First-principles data

Within r2SCAN+rVV10, RbAsTe2 [P1] is found to have a conventional cell volume (Z = 2) of 298.5 Å³.

TiV2Ru [F-43m] was studied in r2SCAN, where its unit cell volume (Z = 4) equals 226.2 Å³.

Within r2SCAN, CaPd2AuBi [P4/nmm] is found to have a unit cell volume (10 atoms) of 219.1 Å³.

Within PBEsol, HfNbN2 [Cm] is found to have a unit cell volume (Z = 6) of 262.1 Å³ and a volume per atom of 10.92 Å³.

Within r2SCAN, BiLi3Pd4 [I4/mmm] is found to have a unit cell volume (16 atoms) of 238.9 Å³.

Mg2SeTe [R-3m] was studied in r2SCAN, where its cell volume (hexagonal axes) equals 279.3 Å³, its number of formula units Z equals 3 and its volume per atom equals 23.28 Å³.

Within PBE, BeGeNa2O4 [Pc] is found to have a cell volume of 188.5 Å³ and a number of formula units Z of 2.

N3O2SSc6 [C2/m] was studied in r2SCAN, where its cell volume (24 atoms) equals 294.6 Å³ and its volume per atom equals 12.27 Å³.